Simulation summary

Cu₃NbTe₂Se₂ (Cmm2) / r2SCAN+rVV10 / CV at 50 K 69.6 J/(mol K) / CV at 100 K 136.0 J/(mol K) / CV at 200 K 178.4 J/(mol K) / CV at 298 K 189.6 J/(mol K) / CV at 600 K 196.8 J/(mol K) / CV at 1000 K 198.4 J/(mol K)
NiAu₂GaO₆ (C2/c) / r2SCAN+U / CV at 50 K 29 J/(mol K) / CV at 100 K 78 J/(mol K) / CV at 200 K 147 J/(mol K) / CV at 298 K 186 J/(mol K) / CV at 600 K 229 J/(mol K) / CV at 1000 K 242 J/(mol K)
LaBiAl₂O₆ (Imm2) / r2SCAN / CV at 50 K 31 J/(mol K) / CV at 100 K 73 J/(mol K) / CV at 200 K 147 J/(mol K) / CV at 298 K 188 J/(mol K) / CV at 600 K 231 J/(mol K) / CV at 1000 K 242 J/(mol K)
BaTm2NiO5 (Immm) / r2SCAN+U / CV at 50 K 41.4 J/(mol K) / CV at 100 K 96.3 J/(mol K) / CV at 200 K 158.4 J/(mol K) / CV at 298 K 187.2 J/(mol K) / CV at 600 K 213.3 J/(mol K) / CV at 1000 K 220.5 J/(mol K)